Q: What does r2SCAN meta-GGA give for FeNiPt (space group C2)?
A: The energy above the convex hull is 53 meV atom⁻¹, the cohesive energy is 5.22 eV/atom, the D(EF) is 0.62 per eV per atom, the γ_band is 4.38 mJ/(mol K²), the D_calc is 13.38 g/cm3 and the SOC-corrected formation energy is -0.215 eV/atom.

Q: What does r2SCAN meta-GGA give for tetragonal intermetallic MnZn2 (space group I4/mmm, tetragonal)?
A: The energy above the convex hull is 27 meV atom⁻¹, the cohesive energy is 2.13 eV/atom, the D(EF) is 0.36 per eV per atom, the γ_band is 2.55 mJ/(mol K²) and the D_calc is 7.23 g/cm3.

Q: What does r2SCAN meta-GGA give for tetragonal intermetallic Sc5Rh4Sn (space group P4/mmm, tetragonal)?
A: The energy above the convex hull is 39 meV atom⁻¹, the cohesive energy is 5.48 eV/atom, the D(EF) is 0.30 per eV per atom, the γ_band is 7.0 mJ/(mol K²), the D_calc is 7.02 g/cm3 and the SOC-corrected formation energy is -0.962 eV/atom.

Task: estimate the r2SCAN meta-GGA result for Ca4Tl3Sn (space group P4/mmm).
Answer: energy above the convex hull 22 meV atom⁻¹, cohesive energy 2.79 eV/atom, D(EF) 0.45 per eV per atom, γ_band 8.40 mJ/(mol K²), D_calc 6.46 g/cm3 and SOC-corrected formation energy -0.599 eV/atom

Q: What does r2SCAN+rVV10 give for Tl2CeSnTe4 (space group P2/m)?
A: The energy above the convex hull is 37 meV atom⁻¹, the cohesive energy is 3.56 eV/atom, the D(EF) is 0.92 per eV per atom, the γ_band is 17.28 mJ/(mol K²), the D_calc is 7.06 g/cm3 and the SOC-corrected formation energy is -0.708 eV/atom.

Task: estimate the r2SCAN meta-GGA result for rock-salt GaTe (space group Fm-3m).
Answer: energy above the convex hull 229 meV atom⁻¹, cohesive energy 2.77 eV/atom, D(EF) 0.37 per eV per atom, γ_band 1.76 mJ/(mol K²), D_calc 6.52 g/cm3 and SOC-corrected formation energy -0.211 eV/atom
As measured, GaTe (C2/m) has a formation enthalpy of -78.8 kJ/mol (298 K, calorimetry). As measured, GaTe (monoclinic, C2/m) has a density of 5.44 g/cm³.

Q: What does r2SCAN meta-GGA give for Sr7Ag2Au2 (space group Imm2)?
A: The energy above the convex hull is 34 meV atom⁻¹, the cohesive energy is 2.68 eV/atom, the D(EF) is 0.63 per eV per atom, the γ_band is 16.2 mJ/(mol K²), the D_calc is 5.10 g/cm3 and the SOC-corrected formation energy is -0.401 eV/atom.

Task: estimate the r2SCAN meta-GGA result for tetragonal CaCo2P2 (calcium cobalt phosphide) (space group I4/mmm, tetragonal).
Answer: energy above the convex hull 0.0 meV atom⁻¹, cohesive energy 4.52 eV/atom, D(EF) 0.44 per eV per atom, γ_band 5.15 mJ/(mol K²) and D_calc 5.20 g/cm3